At the DFT-r2SCAN level, Sn2PbCdTe4 (Cmmm) shows a volume of the unit cell (16 atoms) of 508.4 Å³.

At the DFT-r2SCAN level, SrPd3Si2 (C2/m, No. 12) shows a volume of the unit cell (Z = 4) of 437.8 Å³ and a volume per atom of 18.24 Å³.

According to DFT-r2SCAN, Fr2ZrTe3O12 (R-3m, No. 166) has a volume of the unit cell (hexagonal axes, Z = 3) of 840.8 Å³.

At the MACE-MPA-0 (machine-learned potential) level, Mg4Bi2O (I4/mmm) shows a volume of the unit cell (Z = 2) of 284.2 Å³.

According to r2SCAN+rVV10, K2AgPSe4 (Fddd, No. 70) has a volume of the unit cell of 1835 Å³ and a number of formula units Z of 8.

At the DFT (LDA) level, ZrO2 (Pca21) shows a volume of the unit cell (12 atoms) of 131.4 Å³.

At the optB86b-vdW level, FrLuTe2 (P63/mmc, No. 194) shows a volume of the unit cell (Z = 2) of 304.7 Å³ and a volume per atom of 38.09 Å³.

According to MACE-MPA-0 (machine-learned potential), RuCo6Zn (P4/mmm, No. 123) has a volume of the unit cell of 93.76 Å³, a number of formula units Z of 1 and a volume per atom of 11.72 Å³.

According to PBE+U, Tb2Zn2MnO7 (P-421m, No. 113) has a volume of the unit cell of 315.4 Å³, a number of atoms in the cell of 24 and a volume per atom of 13.14 Å³.

According to DFT-PBEsol, Ag2HgGeSTe3 (Cm, No. 8) has a volume of the unit cell (16 atoms) of 458.4 Å³ and a volume per atom of 28.65 Å³.

According to PBE+D3, Pb2O3 (Cmcm) has a volume of the unit cell of 318.6 Å³ and a number of atoms in the cell of 20.

At the PET-OMat-S (machine-learned potential) level, Ti4Ir7Ge6 (Im-3m, No. 229) shows a volume of the unit cell (34 atoms) of 526.1 Å³ and a volume per atom of 15.47 Å³.